| Crystal | Space group | Theory | Electronic band gap at the r2SCAN level without SOC [eV] |
|---|---|---|---|
| α-Mg2V2O7 | P21/c | r2SCAN | 3.56 |